YbAsO4 in I41/amd, +3% uniaxial strain along [001] / DFT (r2SCAN) (remark: doubtful) / direction-averaged hole mass mh (harmonic mean) 2.494 m0
AlIn2Ir3 in P4/mmm, no. 123 / PET-OMat-S (machine-learned potential) / lowest zone-center optical phonon frequency (negative if imaginary) 53.52 cm⁻¹